Simulation summary

yttrium tin germanide Y2SnGe2 (P4/mbm) / r²SCAN / Ge 4s PDOS per atom integrated over occupied states: 1.4 / mean energy of the filled germanium 4s states measured from the Fermi level: -8.96 eV / Ge 4p PDOS per atom integrated over occupied states: 2.9 / mean energy of the filled germanium 4p states measured from the Fermi level: -3.23 eV
barium iridium oxide Ba4Ir6O19 (I23), V_{O}⁰, O-rich / r²SCAN / ΔEf: 1.07 eV